Calculated properties

## Ge8SiC (Imm2)
PET-OMAD-S (machine-learned potential) results
remark: without LO-TO splitting
ω_max(Γ): 499 cm-1